Computed values

crystal	space group	functional	result
Y3Ga2Al7	Cmmm	r2SCAN	mean Bader charge (Y) 1.46 e; mean Bader charge (Ga) -2.23 e
Cs₂RbScF₆	I4/m, no. 87	r2SCAN	mean Bader charge (Cs) 0.92 e; mean Bader charge (Rb) 0.90 e; mean Bader charge (Sc) 2.23 e; mean Bader charge (F) -0.83 e
USbSe₄	C2/m, no. 12	r²SCAN+rVV10	mean Bader charge (U) 1.97 e; mean Bader charge (Sb) 1.07 e; mean Bader charge (Se) -0.76 e
Y₃Ni₇Al₂	R-3m, no. 166	r2SCAN	mean Bader charge (Y) 1.57 e; mean Bader charge (Ni) -1.09 e; mean Bader charge (Al) 1.46 e
Li(NH₃)BH₄ (lithium borohydride monoammoniate)	Pnma, no. 62	r²SCAN+rVV10	mean Bader charge (Li) 0.90 e; mean Bader charge (B) 1.79 e; mean Bader charge (N) -1.21 e; mean Bader charge (H) -0.21 e
MoNi₄Pt₃	Immm, no. 71	r2SCAN	mean Bader charge (Mo) 1.14 e; mean Bader charge (Ni) 0.20 e; mean Bader charge (Pt) -0.65 e
ZrMnFe	Amm2, no. 38	r2SCAN	mean Bader charge (Zr) 1.24 e; mean Bader charge (Mn) -0.51 e; mean Bader charge (Fe) -0.73 e
LaCoRuB₂	I-4m2, no. 119	r2SCAN	mean Bader charge (La) 1.58 e; mean Bader charge (Co) -0.09 e; mean Bader charge (Ru) -0.50 e; mean Bader charge (B) -0.50 e
weberite-type Gd₃NbO₇	C222₁, no. 20	r2SCAN	mean Bader charge (Gd) 2.17 e; mean Bader charge (Nb) 2.89 e; mean Bader charge (O) -1.34 e
ScHf₄Fe₅	P4/mmm, no. 123	r2SCAN	mean Bader charge (Sc) 1.43 e; mean Bader charge (Hf) 1.32 e; mean Bader charge (Fe) -1.34 e
K3Na2IrO6	C2/m	r2SCAN	mean Bader charge (K) 0.82 e; mean Bader charge (Na) 0.87 e; mean Bader charge (Ir) 2.39 e; mean Bader charge (O) -1.10 e
Ca₃CuIn₃Sn₂	P-62m, no. 189	r2SCAN	mean Bader charge (Ca) 1.36 e; mean Bader charge (Cu) -0.69 e; mean Bader charge (In) -0.25 e; mean Bader charge (Sn) -1.31 e
CaAu₅Ge₂	Immm, no. 71	r2SCAN	mean Bader charge (Ca) 1.51 e; mean Bader charge (Au) -0.44 e; mean Bader charge (Ge) 0.36 e
Sc₄NiRh₂Pt	R-3m, no. 166	r2SCAN	mean Bader charge (Sc) 1.58 e; mean Bader charge (Ni) -1.15 e; mean Bader charge (Rh) -1.65 e; mean Bader charge (Pt) -1.88 e
PtSe₄	P2₁/c, no. 14	r²SCAN+rVV10	mean Bader charge (Pt) 0.14 e; mean Bader charge (Se) -0.03 e
Ba₃PtIn	C2/m, no. 12	r2SCAN	mean Bader charge (Ba) 1.07 e; mean Bader charge (Pt) -1.68 e; mean Bader charge (In) -1.52 e
Al11S16	P-4m2	r2SCAN	mean Bader charge (Al) 2.34 e; mean Bader charge (S) -1.61 e
KAg₂AmTe₄	I4mm, no. 107	r²SCAN+rVV10	mean Bader charge (K) 0.79 e; mean Bader charge (Ag) 0.09 e; mean Bader charge (Am) 1.34 e; mean Bader charge (Te) -0.58 e
Rb₂UI₆	P2₁/c, no. 14	r²SCAN+U	mean Bader charge (Rb) 0.85 e; mean Bader charge (U) 2.03 e; mean Bader charge (I) -0.62 e
CaAl₂Si₂	P-3m1, no. 164	r2SCAN	mean Bader charge (Ca) 1.40 e; mean Bader charge (Al) 1.86 e; mean Bader charge (Si) -2.56 e
Zr2RhAu	P4/mmm	r2SCAN	mean Bader charge (Zr) 1.50 e; mean Bader charge (Rh) -1.59 e; mean Bader charge (Au) -1.41 e
Pb₃Zr₂TiO₉	Cm, no. 8	r2SCAN	mean Bader charge (Pb) 1.39 e; mean Bader charge (Zr) 2.66 e; mean Bader charge (Ti) 2.31 e; mean Bader charge (O) -1.31 e
ScHf₄TaGe₄	P4/m, no. 83	r2SCAN	mean Bader charge (Sc) 1.36 e; mean Bader charge (Hf) 1.25 e; mean Bader charge (Ta) 0.22 e; mean Bader charge (Ge) -1.64 e
Heusler Ru₂MnGe	-	r2SCAN	mean Bader charge (Ru) -0.52 e; mean Bader charge (Mn) 0.80 e; mean Bader charge (Ge) 0.23 e
BiHfIrO₆	P-31c, no. 163	r2SCAN	mean Bader charge (Bi) 2.10 e; mean Bader charge (Hf) 2.70 e; mean Bader charge (Ir) 2.00 e; mean Bader charge (O) -1.13 e
Mn₄Zn₅Ga₂	P2/m, no. 10	r2SCAN	mean Bader charge (Mn) 0.43 e; mean Bader charge (Zn) -0.20 e; mean Bader charge (Ga) -0.38 e
K₆InSn₂	R-3m, no. 166	r2SCAN	mean Bader charge (K) 0.68 e; mean Bader charge (In) -0.75 e; mean Bader charge (Sn) -1.65 e
Pt₂AuB	R3m, no. 160	r2SCAN	mean Bader charge (Pt) -0.19 e; mean Bader charge (Au) -0.09 e; mean Bader charge (B) 0.47 e
Pd₆InSb	P4/mmm, no. 123	r2SCAN	mean Bader charge (Pd) -0.25 e; mean Bader charge (In) 0.83 e; mean Bader charge (Sb) 0.69 e
Th2Ga	I4/mcm	r2SCAN	mean Bader charge (Th) 0.60 e; mean Bader charge (Ga) -1.20 e
YCu₂PuO₂S₂	P4mm, no. 99	r2SCAN	mean Bader charge (Y) 2.17 e; mean Bader charge (Cu) 0.43 e; mean Bader charge (Pu) 1.99 e; mean Bader charge (O) -1.35 e; mean Bader charge (S) -1.15 e
Ag₇SeS₃	Cm, no. 8	r2SCAN	mean Bader charge (Ag) 0.37 e; mean Bader charge (Se) -0.44 e; mean Bader charge (S) -0.72 e